La6CoO12 (lanthanum cobalt oxide) (R-3)
functional: optB88-vdW
net magnetic moment: 3.00 μB per formula unit

Ti2V3P5 (R-3m)
functional: r²SCAN+rVV10
magnetic moment per formula unit: 0.00 μB

AuSCN (R3m)
functional: r²SCAN
net moment: 0.00 μB/formula unit

Tl2SrTe2 (thallium strontium telluride) (R-3m)
functional: optB86b-vdW
net magnetic moment: 0.00 μB/formula unit

intermetallic Li2Au (Fm-3m)
functional: r²SCAN
total magnetic moment: 0.00 μB per formula unit

NaSnN (sodium tin nitride) (R3m)
functional: HSE06+D3
magnetic moment: 0.00 μB/formula unit

RbBa7W8O32 (rubidium barium tungsten oxide) (P1)
functional: B3LYP
magnetic moment: 1.00 μB/formula unit

CrPd3Au (C2/c)
functional: r²SCAN
magnetic moment per formula unit: 0.00 μB